DFT results

According to DFT (r2SCAN), Gd2Pt2In (P4/mbm) has a unit cell volume (10 atoms) of 224.5 Å³ and a volume per atom of 22.45 Å³.
At the r2SCAN+rVV10 level, Rb3MgScHfO6 (P-6c2) shows a unit cell volume of 345.1 Å³ and a number of atoms in the cell of 24.
At the DFT-PBEsol level, Sc3InN2 (P63/mmc) shows a unit cell volume (12 atoms) of 178.1 Å³.
At the PBEsol+D3(BJ) level, C3H12GaN (No. 160) shows a unit cell volume (hexagonal axes, 51 atoms) of 444.0 Å³ and a volume per atom of 8.706 Å³.
At the r2SCAN+rVV10 level, NaIn4I5 (R-3m) shows a unit cell volume (hexagonal axes) of 1178 Å³, a number of atoms in the cell of 30 and a volume per atom of 39.25 Å³.
At the TM level, HfSi (No. 225) shows a unit cell volume of 148.8 Å³, a number of atoms in the cell of 8 and a volume per atom of 18.60 Å³.
According to DFT (LDA), SnReSe4 (No. 10) (remark: doubtful) has a unit cell volume (Z = 1) of 132.5 Å³.
At the DFT (r2SCAN) level, PaUTi (No. 194) shows a unit cell volume (6 atoms) of 120.7 Å³.
According to DFT (LDA), SrAl2Y (No. 225) has a unit cell volume of 396.0 Å³ and a number of formula units Z of 4.
According to DFT (r2SCAN), ZrNbAl4 (No. 191) has a unit cell volume of 102.4 Å³ and a number of atoms in the cell of 6.
According to r2SCAN+U+rVV10, Rb2MnBr4 (P21/m) has a unit cell volume (Z = 2) of 494.2 Å³.
According to B3LYP, Mn3Sn (No. 194) has a unit cell volume of 149.7 Å³ and a number of formula units Z of 2.